Simulation summary

formula; space group; method; lowest optical phonon frequency at Γ (imaginary shown as negative) [cm-1]; mean coefficient of linear thermal expansion at T = 300 K [ppm/°C]; overall Grueneisen parameter (T = 300 K); isobaric heat capacity Cp at T = 300 K [J/(mol K)]; entropy S at T = 298.15 K [J/(mol K)]
Cu3Au-type NbIr3; -; GGA-PBEsol; 140.8; 5.979; 2.281; 97.08; 132.16
Heusler LuCu2In; Fm-3m, no. 225; GGA-PBEsol; 119.6; 15.49; 2.005; 100.52; 164.16